crystal & symmetry & functional & result \\
\hline
Pd$_3$CoGeSi$_3$ & Pm & optB86b-vdW & unit cell volume 114.7 Å³; number of formula units Z 1 \\
LaAgK$_2$Cl$_6$ & P2$_1$/c & r²SCAN+rVV10 & unit cell volume (20 atoms) 570.0 Å³; volume per atom 28.50 Å³ \\
Zn$_4$BaO$_5$ & Pmn2$_1$ & r²SCAN & unit cell volume (20 atoms) 272.2 Å³; volume per atom 13.61 Å³ \\
LaBrI$_2$ & P2$_1$/m & HSE & unit cell volume (8 atoms) 296.6 Å³; volume per atom 37.08 Å³ \\
Cu2ZnSnS2Se2 & Fmm2 & CAM-B3LYP & unit cell volume (32 atoms) 703.4 Å³ \\
BaY & Pmmn & r²SCAN & unit cell volume (Z = 2) 169.9 Å³ \\
hcp Co & P63/mmc & EAM (force field) & unit cell volume (2 atoms) 22.27 Å³; volume per atom 11.14 Å³ \\
TaGe & F-43m & MACE-MPA-0 (machine-learned potential) & unit cell volume 193.6 Å³; number of formula units Z 4 \\
ZnPdRhFe & F-43m & r²SCAN+rVV10 & unit cell volume 214.7 Å³; number of atoms in the cell 16; volume per atom 13.42 Å³ \\
Mg$_{39}$PbO$_{40}$ & C2/m & r²SCAN & unit cell volume 1518 Å³; number of atoms in the cell 160 \\
Y5Ag4Zn & P4/mmm & r²SCAN & unit cell volume (Z = 1) 235.8 Å³ \\
Fe4Al3GaGe4 & I4mm & r²SCAN & unit cell volume 338.5 Å³; number of formula units Z 2 \\
Pt$_5$Fe$_2$Ge & Pbam & r²SCAN & unit cell volume (Z = 2) 233.6 Å³ \\
SnPt$_6$Mn & P4/mmm & r²SCAN & unit cell volume 125.2 Å³; number of atoms in the cell 8; volume per atom 15.65 Å³ \\
NbSiP & P4/nmm & vdW-DF-C09 & unit cell volume 90.60 Å³; number of atoms in the cell 6; volume per atom 15.10 Å³ \\
C$_{14}$H$_8$S$_2$ & P2$_1$/c & rVV10 & unit cell volume 515.9 Å³; number of formula units Z 2 \\
PbSnTe2 & R-3m & r²SCAN & unit cell volume (hexagonal axes) 401.7 Å³; number of formula units Z 3 \\
SrCaAgF5 & P21/c & r²SCAN & unit cell volume (Z = 4) 464.0 Å³ \\
Al$_2$CuPt & P4/mmm & GGA-PBEsol & unit cell volume 54.73 Å³; number of atoms in the cell 4 \\
Zr$_3$ScN$_4$ & Pm-3m & MACE-MPA-0 (machine-learned potential) & unit cell volume 96.22 Å³; number of atoms in the cell 8 \\
PdC$_6$N$_4$H$_8$Cl$_2$ & P-1 & r²SCAN+rVV10 & unit cell volume (21 atoms) 228.7 Å³ \\
MoTaS$_2$Te$_2$ & P3m1 & r²SCAN+D3(BJ) & unit cell volume (Z = 1) 132.9 Å³ \\
RuLaGe$_3$ & I4mm & r²SCAN & unit cell volume 199.4 Å³; number of atoms in the cell 10 \\
Ta$_2$Mo$_2$C$_3$ & C2/m & r²SCAN & unit cell volume (Z = 2) 166.8 Å³ \\